DFT results

According to MPB, on r2SCAN with the gap of HSE06, Zn2Sn3O8 in No. 212 has a lower wavelength bound of a waveguide's anomalous-dispersion regime of 714 nm. At the MPB, on r2SCAN with the gap of HSE06 level, K2Pb2Ti2O7 in No. 147 shows a lower wavelength bound of a waveguide's anomalous-dispersion regime of 783 nm.